Computed values

With GGA-PBEsol, we obtain for Mn2Fe (space group #15) a unit-cell volume (12 atoms) of 122.8 Å³.
With GGA-PBEsol, we obtain for delta-tungsten mononitride a unit-cell volume of 20.20 Å³, a number of atoms in the cell of 2 and a volume per atom of 10.10 Å³.
With PET-OMat-S (machine-learned potential), we obtain for ZrMo2C (space group #65) a unit-cell volume (Z = 2) of 120.3 Å³.
With PET-OMat-S (machine-learned potential), we obtain for ordered Ti0.75Zr0.25Si (space group #47) a unit-cell volume of 124.3 Å³, a number of atoms in the cell of 8 and a volume per atom of 15.54 Å³.
With optPBE-vdW, we obtain for Sn2SeS3 (space group R-3m) a unit-cell volume (hexagonal axes) of 912.1 Å³ and a number of formula units Z of 6.
Calculations on CdHg4S3Te2 (space group Imm2) with GGA-PBEsol yield a unit-cell volume (20 atoms) of 576.8 Å³.
With r²SCAN, we obtain for MnFePtNi (space group #44) (remark: doubtful: it relaxed to a cell whose proportions differ from the given one's by over 8%) a unit-cell volume (Z = 2) of 105.0 Å³ and a volume per atom of 13.12 Å³.
Calculations on CaPb3Ag4Bi4 (space group #8) with MACE-MPA-0 (machine-learned potential) yield a unit-cell volume of 687.9 Å³, a number of formula units Z of 2 and a volume per atom of 28.66 Å³.